First-principles data

DFT (r2SCAN) gives N4Nb11Zr5 [P4mm, no. 99] a magnetic moment of 0.00 μB per formula unit.

r2SCAN+rVV10 predicts that Br2Cl4Cs2Np [I4/mmm, no. 139] has a magnetic moment of 3.00 μB/formula unit.

DFT (r2SCAN) predicts that theta-Ni2Si [P63/mmc] has a magnetic moment per formula unit of 0.00 μB.

r2SCAN+rVV10 predicts that KNbTe2 [P63/mmc] has a total spin moment of 0.00 μB per formula unit.

DFT (r2SCAN) predicts that gallium monosulfide (GaS) [R-3m, no. 166] has a net magnetic moment of 0.00 μB per formula unit.

r2SCAN+SOC predicts that barium hexafluoroiridate(IV) (BaIrF6) [R-3m, no. 166] has a magnetic moment of 0.50 μB per formula unit.

HISS gives Cl2Co2O3Te [P2_1/m, no. 11] (remark: other calculations of this phase find no net moment) a total spin moment of 6.0 μB per formula unit.

DFT (r2SCAN) predicts that Ag4CaMg [Cmmm, no. 65] has a net magnetic moment of 0.00 μB/formula unit.

hybrid DFT (HSE06) predicts that O8Si2V3 [Cmce, no. 64] has a total spin moment per formula unit of 0.00 μB.

r2SCAN+rVV10 predicts that As7Ga8Sb [F-43m, no. 216] has a magnetic moment of 0.00 μB per formula unit.

DFT (r2SCAN) gives CsF4Sc [P4/mmm, no. 123] a net moment of 0.00 μB/formula unit.

DFT (r2SCAN) predicts that Cu7Ge2 [P2_1/m, no. 11] has a net moment m per formula unit of 0.00 Bohr magnetons.

DFT (r2SCAN) predicts that Ca4SnO5 [P4/n] has a total magnetic moment per formula unit of 0.00 μB.

WC gives Co2Mo [Fd-3m, no. 227] (remark: another spin order may be lower) a magnetic moment of 1.00 μB/formula unit.

DFT (r2SCAN) gives GeNaO4Rh [P-6, no. 174] a net moment of 0.00 μB/formula unit.

DFT (r2SCAN) predicts that Sr2Fe2Ge2N [C2/m] has a net moment of 0.00 μB/formula unit.

r2SCAN+U predicts that sodium iron trifluoride (NaFeF3) [P-1, no. 2] has a magnetic moment of 4.0 μB/formula unit.

HSE06+D3 gives CaCdSSe [R3m, no. 160] a total spin moment of 0.00 μB/formula unit.

SOGGA11 predicts that Ge4LaPrPt4Sc2 [C2/m, no. 12] (remark: another spin order may be lower) has a magnetic moment of 2.00 μB/formula unit.

DFT (r2SCAN) gives B2BaO8Sn4 [P-1, no. 2] a total magnetic moment of 0.00 μB/formula unit.

DFT (r2SCAN) predicts that CoGe2Ni2 [Pmma, no. 51] has a total spin moment of 0.00 μB/formula unit.

DFT (r2SCAN) predicts that Ag3PO4 [Ccc2] has a magnetic moment per formula unit of 0.00 μB.

r2SCAN+rVV10 gives GaInP2S8 [P222, no. 16] a total spin moment of 0.00 μB per formula unit.

DFT (PBE) predicts that CaFe2Se4 [I4_1/amd, no. 141] has a total magnetic moment of 0.00 μB per formula unit.